We ran HSEsol on CdAlGe$_3$Si$_3$AsS (space group R3m) and found that its magnetic moment is 0.00 μB per formula unit.

When LaTh$_4$N$_5$ (space group I4/m) is calculated with r2SCAN, the magnetic moment is 0.00 μB per formula unit.

When cuprous chromite (space group Cmcm) is calculated with LDA, the magnetic moment is 0.00 μB per formula unit.

When Mg$_2$FeIr$_4$Ge$_3$ (space group P-4m2) is calculated with PBEsol (remark: another spin order may be lower), the magnetic moment is 2.94 μB per formula unit.

We ran r²SCAN+rVV10 on Cu6VWSe8 (space group F-43m) and found that its magnetic moment is 1.00 μB per formula unit.

When TiVO$_4$ (space group P-42$_1$m) is calculated with LAK (remark: other calculations of this phase find no net moment), the magnetic moment is 1.00 μB per formula unit.

When CoReF6 (space group R-3) is calculated with r²SCAN+U, the magnetic moment is 0.00 μB per formula unit.

We ran r2SCAN on Ba4SrO5 (space group R-3m) and found that its magnetic moment is 0.00 μB per formula unit.

We ran TPSS on vanadium monoselenide (space group P6$_3$/mmc) (remark: not the ground state) and found that its magnetic moment is 2.12 μB per formula unit.

When 3R-LaCuO$_2$ is calculated with r²SCAN+rVV10, the magnetic moment is 0.00 μB per formula unit.

We ran PBEsol on Mn$_8$FeCoPt$_6$ (space group Fmmm) (remark: not the ground state) and found that its magnetic moment is 34.35 μB per formula unit.

We ran r²SCAN+U+rVV10 on KVWCl$_6$ (space group P312) and found that its magnetic moment is 0.00 μB per formula unit.

When MgB$_2$C$_2$ (space group Ibam) is calculated with r2SCAN, the magnetic moment is 0.00 μB per formula unit.

We ran LDA on Mn$_2$PtIn (space group F-43m) and found that its magnetic moment is 0.47 μB per formula unit.

When Nb4Co3Ir5 (space group P2/m) is calculated with r2SCAN (remark: another spin order may be lower), the magnetic moment is 6.06 μB per formula unit.

We ran PBEsol on NiFe (space group Pm-3m) and found that its magnetic moment is 3.46 μB per formula unit.